{"compound": "monoclinic TiTa2W8", "space_group": "C2/m", "method": "r²SCAN", "cell volume (22 atoms) [Å³]": 356.0, "volume per atom [Å³]": 16.18}
{"compound": "Fe(CH6N3)2(SO4)2F", "space_group": "C2/c", "method": "r²SCAN+rVV10", "cell volume (128 atoms) [Å³]": 1197}
{"compound": "orthorhombic uranium tetraaluminide (UAl4)", "space_group": "Imma", "method": "r²SCAN", "cell volume [Å³]": 380.2, "number of formula units Z": 4, "volume per atom [Å³]": 19.01}
{"compound": "tetragonal SrPdSnGe2", "space_group": "I4mm", "method": "r²SCAN", "cell volume [Å³]": 226.6, "number of formula units Z": 2}
{"compound": "monoclinic LaGd7Mo12O48", "space_group": "Cm", "method": "r²SCAN", "cell volume (136 atoms) [Å³]": 2385, "volume per atom [Å³]": 17.54}
{"compound": "Cu2GaAlTe4", "space_group": "Pmn21", "method": "r²SCAN", "cell volume [Å³]": 437.8, "number of formula units Z": 2, "volume per atom [Å³]": 27.36}
{"compound": "monoclinic La47ScNi15N", "space_group": "Cm", "method": "r²SCAN", "cell volume (128 atoms) [Å³]": 3869}
{"compound": "monoclinic TlCrBr3", "space_group": "C2/c", "method": "r²SCAN+rVV10", "cell volume [Å³]": 576.0, "number of atoms in the cell": 20, "volume per atom [Å³]": 28.80}
{"compound": "orthorhombic Lu5Pt2In4", "space_group": "Pbam", "method": "r²SCAN", "cell volume (22 atoms) [Å³]": 503.8, "volume per atom [Å³]": 22.90}
{"compound": "Tl3MnO6", "space_group": "R-3", "method": "r²SCAN", "cell volume (hexagonal axes, Z = 6) [Å³]": 817.2}
{"compound": "full-Heusler Cu2MnIn", "method": "r²SCAN", "cell volume (16 atoms) [Å³]": 235.0}
{"compound": "monoclinic Cd2Mn3O8", "space_group": "C2/m", "method": "r²SCAN+U", "cell volume [Å³]": 293.3, "number of atoms in the cell": 26}
{"compound": "TaO(AsO4)", "space_group": "P4/n", "method": "r²SCAN", "cell volume (Z = 2) [Å³]": 173.5, "volume per atom [Å³]": 12.39}
{"compound": "rhombohedral B5P3As2", "space_group": "R3m", "method": "DFT-LDA", "cell volume (hexagonal axes, 30 atoms) [Å³]": 362.0}
{"compound": "indium(III) arsenide (InAs)", "method": "DFT-LDA", "cell volume (8 atoms) [Å³]": 218.1}
{"compound": "trechmannite (AgAsS2)", "method": "r²SCAN+rVV10", "cell volume (hexagonal axes) [Å³]": 1529, "number of atoms in the cell": 72}
{"compound": "Yb2ScSbO6", "space_group": "P21/c", "method": "r²SCAN", "cell volume (20 atoms) [Å³]": 248.0}
{"compound": "cubic MgIrCuGa", "space_group": "F-43m", "method": "SG4", "cell volume [Å³]": 222.8, "number of atoms in the cell": 16, "volume per atom [Å³]": 13.93}
{"compound": "orthorhombic Ba2TlP2", "space_group": "Cmc21", "method": "GGA-PBEsol", "cell volume [Å³]": 627.8, "number of formula units Z": 4}
{"compound": "tetragonal Cs2PtNpO6", "space_group": "I4/mmm", "method": "r²SCAN", "cell volume [Å³]": 375.4, "number of atoms in the cell": 20}
{"compound": "Pb4CdS2Te3", "space_group": "Cm", "method": "HSE", "cell volume (Z = 2) [Å³]": 613.2}
{"compound": "SrAuScS3", "space_group": "Pnma", "method": "r²SCAN", "cell volume [Å³]": 520.3, "number of atoms in the cell": 24}
{"compound": "tetragonal YScIn", "space_group": "P4/nmm", "method": "r²SCAN", "cell volume [Å³]": 162.3, "number of formula units Z": 2}
{"compound": "TiHfSi", "space_group": "P63/mmc", "method": "PET-OMAD-S (machine-learned potential)", "cell volume [Å³]": 98.14, "number of formula units Z": 2}
{"compound": "tetragonal GaAl4N5", "space_group": "I4/m", "method": "HSE", "cell volume [Å³]": 168.5, "number of formula units Z": 2}
{"compound": "orthorhombic KAuSe", "space_group": "Cmcm", "method": "GGA-PBE", "cell volume [Å³]": 389.3, "number of formula units Z": 4, "volume per atom [Å³]": 32.44}
{"compound": "La3Cu4Ga4", "space_group": "Immm", "method": "r²SCAN", "cell volume [Å³]": 453.2, "number of formula units Z": 2}
{"compound": "Na3PS4", "space_group": "I-43m", "method": "HSE", "cell volume [Å³]": 343.7, "number of atoms in the cell": 16}
{"compound": "CsSc21Te32", "space_group": "C2/m", "method": "r²SCAN+rVV10", "cell volume (108 atoms) [Å³]": 3716, "volume per atom [Å³]": 34.41}
{"compound": "trigonal gadolinium oxyselenide (Gd2O2Se)", "space_group": "P-3m1", "method": "GGA-PBEsol", "cell volume [Å³]": 87.54, "number of formula units Z": 1}
{"compound": "hexagonal Cu5Ge3", "space_group": "P63/mcm", "method": "r²SCAN+rVV10", "cell volume [Å³]": 221.6, "number of formula units Z": 2, "volume per atom [Å³]": 13.85}
{"compound": "Cu2Se3", "space_group": "Pmn21", "method": "r²SCAN+rVV10", "cell volume (10 atoms) [Å³]": 193.3}